| compound | space group | functional | remark | result |
|---|---|---|---|---|
| YLaO4 | #1 | r²SCAN | - | cell volume V 170.1 Å³; number of atoms in the cell 12 |
| Zn2Sn2Sb3As | C2 | r²SCAN+rVV10 | - | volume of the conventional unit cell 471.0 Å³; number of formula units Z 2 |
| KAsTe2 | #127 | PET-MAD-S 1.6 (machine-learned potential) | - | unit-cell volume 274.0 Å³; number of atoms in the cell 8; volume per atom 34.24 Å³ |
| MnHgS2 | #160 | LDA | not the ground state | volume of the unit cell (hexagonal axes, Z = 3) 267.8 Å³ |
| PdV | #123 | r²SCAN | - | cell volume V (2 atoms) 28.96 Å³ |
| Lu2NpSc2Pt5 | P21/m | r²SCAN | - | unit-cell volume (20 atoms) 406.6 Å³ |
| NbMn2NiO6 | #1 | PBEsol | - | unit cell volume 103.6 Å³; number of atoms in the cell 10 |
| V6GaSn | Pm-3 | r²SCAN | - | unit cell volume (Z = 1) 119.6 Å³ |
| ZnAu2Sr2 | #12 | r²SCAN | - | unit cell volume (Z = 4) 525.0 Å³ |
| Li3AuSe2 | R-3c | MACE-MPA-0 (machine-learned potential) | - | volume of the unit cell (hexagonal axes, Z = 6) 733.4 Å³; volume per atom 20.37 Å³ |
| Al2LiSc2 | #127 | PET-OMAD-S (machine-learned potential) | - | cell volume V (10 atoms) 198.1 Å³ |
| N | C2221 | LDA | - | cell volume 138.3 Å³; number of atoms in the cell 8 |
| NbTiN2 | #187 | PBE | - | unit cell volume 41.68 Å³; number of atoms in the cell 4 |
| beryllium (Be) | #194 | PET-OMAD-S (machine-learned potential) | - | cell volume (2 atoms) 15.64 Å³ |
| Nb3Se2Te4 | P3m1 | r²SCAN+rVV10+SOC | - | volume of the unit cell (Z = 1) 236.3 Å³ |
| 1T-hafnium(IV) selenide | #164 | optB88-vdW | - | cell volume (3 atoms) 76.36 Å³ |
| cadmium metaarsenate (CdAs2O6) | #162 | LDA | - | cell volume V (9 atoms) 98.31 Å³ |
| Sc3O4F | #12 | r²SCAN | - | unit cell volume 429.8 Å³; number of atoms in the cell 32 |
| TaNb2AsP2 | Imm2 | HSE06 | - | unit-cell volume 387.9 Å³; number of formula units Z 4 |
| Ga6InN5As2 | #160 | PET-MAD-S 1.6 (machine-learned potential) | - | conventional cell volume (hexagonal axes) 618.4 Å³; number of formula units Z 3; volume per atom 14.72 Å³ |
| ZnCdSiSe4 | #82 | HSEsol | - | unit-cell volume (Z = 2) 336.8 Å³ |
| InAuAg2 | #156 | PET-OMAD-S (machine-learned potential) | - | volume of the conventional unit cell (Z = 1) 72.64 Å³; volume per atom 18.16 Å³ |
| Nb | Im-3m | HSEsol | - | unit cell volume (2 atoms) 35.04 Å³ |
| MoWTa2C4 | #38 | PET-OMat-S (machine-learned potential) | - | conventional cell volume 176.0 Å³; number of formula units Z 2 |
| Al3Rh2Ru | #164 | HSE06 | - | unit cell volume (Z = 1) 78.17 Å³ |
| Sn2In6Mg | #164 | LDA | - | volume of the unit cell (Z = 1) 223.6 Å³ |
| NpLa3Rb4Se8 | #166 | r²SCAN+rVV10 | - | volume of the unit cell (hexagonal axes, 48 atoms) 1596 Å³ |
| HfTaCN | P3m1 | PBEsol | - | cell volume (4 atoms) 46.14 Å³; volume per atom 11.54 Å³ |
| Zn6HgCdTe8 | #8 | PBEsol | - | unit-cell volume 943.7 Å³; number of formula units Z 2 |
| Co5Ru3 | #25 | LDA | - | cell volume V (8 atoms) 88.30 Å³ |
| PNO2F6 | #12 | HSE06+D3 | - | volume of the conventional unit cell 243.2 Å³; number of formula units Z 2 |
| PdNiPt10 | #10 | HSE06 | doubtful | unit cell volume (Z = 1) 181.8 Å³ |